Simulation summary

According to MACE-MPA-0+D3(BJ) (machine-learned potential), Ba2ZnO3 in Pnma has a min. optical phonon freq. at Γ (imag. as negative) of 47.36 cm^-1.

At the r2SCAN+D3(BJ) level, PCl2Br in P1 shows a min. optical phonon freq. at Γ (imag. as negative) of 50.58 cm^-1.